Simulation summary

| compound | symmetry | theory | remark | result |
|---|---|---|---|---|
| monoclinic KLa2NbO6 | C2/m | r²SCAN | - | volume of the conventional unit cell (Z = 4) 631.7 Å³; volume per atom 15.79 Å³ |
| trigonal Li3IrPd2 | P-3m1 | r²SCAN | - | volume of the conventional unit cell 81.12 Å³; number of formula units Z 1 |
| Sr3GaSn2 | Pnma | r²SCAN | - | volume of the conventional unit cell 817.7 Å³; number of atoms in the cell 24 |
| cubic KLaFeTaO6 | F-43m | GGA-PBEsol | doubtful: the cells may be in different spin or electronic states, so their differences needn't come from the stated change | volume of the conventional unit cell (Z = 4) 495.4 Å³ |
| monoclinic Sr2Lu4ZnO9 | C2/m | r²SCAN | - | volume of the conventional unit cell 439.0 Å³; number of formula units Z 2 |
| Rb2NaAsF6 | Fm-3m | r²SCAN | - | volume of the conventional unit cell (40 atoms) 642.4 Å³ |
| monoclinic SnSi3C2Ge2 | Pm | GGA-PBEsol | - | volume of the conventional unit cell 131.7 Å³; number of atoms in the cell 8 |
| trigonal B2NP | P3m1 | r²SCAN | - | volume of the conventional unit cell 35.14 Å³; number of atoms in the cell 4 |
| rhombohedral InGaP2 | R-3m | PET-MAD-S 1.6 (machine-learned potential) | - | volume of the conventional unit cell (hexagonal axes) 224.3 Å³; number of atoms in the cell 12; volume per atom 18.69 Å³ |
| tetragonal Sr2WCrO6 | P4/mmm | LDA | - | volume of the conventional unit cell (Z = 1) 115.9 Å³ |
| triclinic UNbO4Cl2 | P-1 | r2SCAN+rVV10 | - | volume of the conventional unit cell (16 atoms) 309.9 Å³ |
| monoclinic LiCuSi4P6 | Cm | HSE | - | volume of the conventional unit cell 439.8 Å³; number of atoms in the cell 24 |